{"compound": "Al2I8Mg", "space_group": "No. 12", "method": "HSE06 hybrid DFT", "calculated electronic band gap [eV]": 3.7}
{"compound": "Cs2Ag2TiS4", "space_group": "P42/mcm", "method": "revPBE", "ΔEf [eV/atom]": -1.0}